Simulation summary

lanthanum oxycarbonate (La2O2(CO3)) (C2/c), for T = 300 K by r²SCAN → volumetric specific heat at constant volume 2.08 MJ/(m³ K)
CaB4O6F2 (P-1), for T = 300 K by r²SCAN → volumetric specific heat at constant volume 1.96 MJ/(m³ K)
berlinite (aluminum phosphate) (P3_121), for T = 300 K by r²SCAN → volumetric specific heat at constant volume 1.93 MJ/(m³ K)
barium selenate (BaSeO4) (P2_1/c), for T = 300 K by r²SCAN → volumetric specific heat at constant volume 1.90 MJ/(m³ K)
copper selenate (CuSeO4) (P-1), for T = 300 K by r²SCAN → volumetric specific heat at constant volume 2.19 MJ/(m³ K)
o-phosphorus pentoxide, for T = 600 K by r²SCAN → volumetric specific heat at constant volume 2.70 MJ/(m³ K)
Zn4P6N12Se (I-43m), for T = 600 K by r²SCAN → volumetric specific heat at constant volume 2.88 MJ/(m³ K), force from third-order IFCs as % of that from second-order IFCs at classical thermal displacements 16